{"compound": "C14H14CoN2O8", "space_group": "P-1", "method": "hybrid DFT (HSE06)", "computed band gap of the monolayer [eV]": 2.62}
{"compound": "La2SiAt2", "space_group": "P-3m1, no. 164", "method": "hybrid DFT (HSE06)", "computed band gap of the monolayer [eV]": 0.64}